Computed values

When CoRhZr2 (Pmn21) is calculated with DFT-r2SCAN, the K_0 is 143 GPa.

When CdGaLi3 (P21/m) is calculated with DFT-r2SCAN, the plasma frequency is 5.19 eV, the Fermi velocity v_F (rms) is 8.40 ×10⁵ m/s, the product of electrical resistivity ρ and carrier mean free path λ is 16.4 ×10⁻¹⁶ Ω m², the smallest intraband plasma frequency is 4.02 eV, the maximum plasma energy ħω_p is 6.31 eV and the ρλ product along the best axis is 11.5 ×10⁻¹⁶ Ω m².

When AsGaRh4 (Pmc21) is calculated with DFT-r2SCAN, the D(E_F) is 0.80 per eV per atom.

We ran DFT-HSE06 on Mo5Nb4Ti (P4/mmm) (remark: doubtful: it includes the strain energy of another functional's geometry) and found that its formation energy is -0.1 eV per atom.

We ran DFT-r2SCAN on the (0001) surface of MgAl2Si2 (P-3m1) (ending in half a plane of Mg over Si) and found that its mean in-plane tensile surface stress is -1.0 N/m.

When FrScTe2 (P63/mmc) is calculated with AM05+SOC (remark: doubtful: it includes the strain energy of another functional's geometry), the formation energy is -1.1 eV per atom.

We ran DFT-r2SCAN on Pt3Se2 (R32) and found that its density of states at the Fermi level with spin-orbit coupling is 0.37 per eV per atom.

When MnPt5 (C2/m) is calculated with DFT-r2SCAN, the modulus of elasticity in shear is 76.0 GPa, the Young's modulus is 206 GPa, the Poisson's ratio ν is 0.36, the density is 18.8 g/cm³, the inverse volume compressibility is 237 GPa and the A_U is 0.53.

When P63/mmc Zr2InN(0001) on Pca21 CoAsS(010) is calculated with r2SCAN+rVV10 (remark: this method failed a lab check: work of separation), the work of interfacial separation is 3.41 J/m2.

When As2GeSb2SiZn2 (C2) is calculated with SCAN (remark: doubtful: it includes the strain energy of another functional's geometry), the formation energy is -0.1 eV per atom.

When La0.48Ba0.24Al0.17Ti0.11O1.435 glass is calculated with r2SCAN+rVV10 (remark: a learned potential made the glass), the density is 5.352 g/cm³, the Young's modulus is 60.388 GPa, the average cation coordination is 5.877, the average bond length is 2.410 Å and the formation energy per atom is -3.449 eV per atom.

We ran HSE06+BSE on AgCaH6Rh (F-43m) and found that its index of refraction n at a wavelength of 589 nm accounting for electron-hole attraction is 2.477.

We ran r2SCAN+U+rVV10 on Cl7Cs3W (P4/mbm) and found that its ΔE to next VB (same spin) is 0.01 eV.

When BaO2(001) on CaPtF6(11-20) is calculated with r2SCAN+rVV10, the work of interfacial separation is 0.63 J/m2, the shortest interatomic distance across the interface is 2.23 Å and the interfacial dipole energy is -1.50 eV.

We ran DFT-r2SCAN on CrLiS2 (P-3m1) and found that its number of 3d electrons per chromium atom in filled states is 4.7, its band center ε_3d − E_VBM of occupied Cr states is -2.03 eV, its number of 3p electrons per sulfur atom in filled states is 4.9 and its band center ε_3p − E_VBM of occupied S states is -2.78 eV.

When P2Sc6Se3Te (C2/m) is calculated with DFT-r2SCAN, the K_0 is 84 GPa.

We ran r2SCAN+rVV10 on amorphous Zn60In40 oxide (remark: a learned potential made the glass; this method failed its lab check; its conductivities tend to be low) and found that its thermal conductivity at 300 K from Allen-Feldman theory is 0.766 W/m·K and its heat diffusivity at 300 K is 0.293 mm²/s.

When a Ni2Ga3 contact on Ge(111) is calculated with DFT-r2SCAN, the energy per unit interface area is 0.67 J/m2.

When LaP2Zn2 (I4/mmm) is calculated with PET-OMat-S (machine-learned potential), the K_0 is 79 GPa.

When a neutral V_O center (site 1 of 3) in FeO4S (Pmn21) (24-atom cell) is calculated with r2SCAN+rVV10 (remark: not the ground state; doubtful), the theoretical width of the largest electronic gap close to E_F is 1.284 eV.

We ran DFT-r2SCAN on O2Se2SnSr2 (C2/m) (at 600 K) and found that its phonon thermal conductivity in the a direction inside one 100 nm grain is 1.6 W/m·K, its intragrain lattice thermal conductivity along b for a grain size of 100 nm is 1.9 W/m·K and its κ_L ∥ c (within one 100 nm grain) is 1.1 W/m·K.

When Ag2CuSiTe4 (I-4) is calculated with r2SCAN+rVV10, the bare Drude plasma energy is 2.62 eV, the energy of the lowest-lying plasmon is 14.30 eV, the opaque-surface solar absorptance α_sol is 69 %, the luminous transmittance of a 10 nm thick film is 63 %, the hyperbolic bandwidth is 0.00 eV and the avg. Im ε_inter for λ from 800 to 2500 nm is 6.6.

When OPdSc2Zr (P4/mmm) is calculated with DFT-r2SCAN, the real part of the relative permittivity at 633 nm is 2.7 and the ε_2 at 633 nm is 15.

When Cd5Be3S7Te (Cm) (-3% uniaxial strain along [010]) is calculated with DFT-r2SCAN, the directional harmonic mean hole mass ⟨1/m_h*⟩⁻¹ is 0.555 m_e, the ΔE vs. the undeformed cell is 4.618 meV/atom and the uniaxial tensile stress (negative in compression) is -2.186 GPa.

When BiFeMg2O6 (R3) is calculated with r2SCAN+U and HSE06, the total (electronic + ionic) dielectric constant is 15.

When the (01-12) surface plane of Mg2Mn3O8 (R-3m) is calculated with DFT-r2SCAN, the surface energy is 1.1 J/m2.

We ran DFT-r2SCAN on CdSnTe4Zn2 (I-4) and found that its mean atomic volume is 34 Å³/atom.

When Pt5Zn3 (Pbam) is calculated with DFT-PBEsol (remark: without LO-TO splitting), the highest Γ-point phonon frequency is 221 cm^-1.

We ran DD-RSH-CAM on a Mg_Al center in rhombohedral Al4C3 (R-3m) (site 6c at 0 0 0.29) and found that its (0/1−) defect level above the top of the valence band is 0.09 eV and its (0/1−) defect level below the bottom of the conduction band is 2.22 eV.

We ran DFT-r2SCAN on O12Rb2RhTe3 (R-3m) and found that its Rh spin moment magnitude (with SOC) is 0.50 μ_B.

When Fe2Ti3V (P4/mmm) is calculated with DFT-r2SCAN, the energy above the convex hull is 16 meV/atom, the E_coh is 4.82 eV per atom and the density is 6.18 g/cm³.

We ran DFT-r2SCAN on K2VO2(PO4) (P21/c) and found that its maximum polar-mode LO frequency ω_LO is 1211 cm^-1.